Calculated properties

[MACE-MPA-0 (machine-learned potential)] monoclinic Mg₂Cd₂ZnTe₅ (space group Cm): unit cell volume = 688.3 Å³, number of formula units Z = 2